Calculated properties

Within SevenNet-0 (machine-learned potential), cerium ruthenium indium oxide (Ce₂RuInO₆) (P4/mmm, #123) is found to have a unit cell volume of 134.0 Å³ and a number of atoms in the cell of 10.

Within PET-OMat-S (machine-learned potential), MoAlSi (P3212) is found to have a cell volume of 129.4 Å³ and a number of formula units Z of 3.